Simulation summary

Task: estimate the hybrid DFT (HSE06) result for Mg2S3TeZn2 in Amm2, #38.
Answer: computed lowest direct band-gap energy E_dir 1.996 eV, harmonic average of the effective mass of holes over crystal directions 0.439 m₀, arithmetic mean of the Voigt and Reuss shear moduli 23.46 GPa, E_VRH 61.93 GPa, Poisson's ratio (Voigt–Reuss–Hill average) 0.320 and longitudinal acoustic velocity (polycrystalline average) 4.999 km/s

Task: estimate the hybrid DFT (HSE06) result for SnSi2Ge2 in Cm (at 1 GPa).
Answer: computed lowest direct band-gap energy E_dir 1.045 eV

Task: estimate the GW (G0W0@HSE06) result for 1T-HfS2 in P-3m1, #164 (uniaxial strain ε = +2% along [1-100]).
Answer: computed lowest direct band-gap energy E_dir 3.128 eV

Task: estimate the DFT (PBEsol) result for SSeSnZn in P63mc, #186.
Answer: computed lowest direct band-gap energy E_dir 1.186 eV

Task: estimate the HSE12s result for S5Se3Sn3Ti in R3m, #160 (constrained to the ZrSn3S5Se3 lattice).
Answer: computed lowest direct band-gap energy E_dir 0.952 eV

Task: estimate the HISS+SOC result for MoSSe in Cm (+2.25% biaxial strain in the (100) plane).
Answer: computed lowest direct band-gap energy E_dir 1.543 eV

Task: estimate the hybrid DFT (HSE06) result for stannite-type CuMn2InSe4 in I-42m.
Answer: computed lowest direct band-gap energy E_dir 1.900 eV, harmonic average of the effective mass of holes over crystal directions 0.547 m₀ and max. atomic spin moment ms 4.512 μB

Q: What does rev-vdW-DF2 give for a (11-20) slab of B3GaN3P in P3m1, #156 (4.3 Å slab)?
A: The computed lowest direct band-gap energy E_dir is 0.573 eV.

Task: estimate the HISS+SOC result for Na2HfSeO6 in R-3 (on the lattice of Na2HfTeO6).
Answer: computed lowest direct band-gap energy E_dir 4.459 eV

Task: estimate the hybrid DFT (HSE06) result for Pb2CdSnS4 in R3m.
Answer: computed lowest direct band-gap energy E_dir 0.766 eV

Q: What does DSH give for CdF6MgRb2 in Fm-3m, #225?
A: The computed lowest direct band-gap energy E_dir is 10.83 eV.

Task: estimate the HSE06+D3 result for Cl3F3GeSi in C2/m, #12 (at 3 gigapascals).
Answer: computed lowest direct band-gap energy E_dir 6.344 eV and harmonic average of the effective mass of holes over crystal directions 1.552 m₀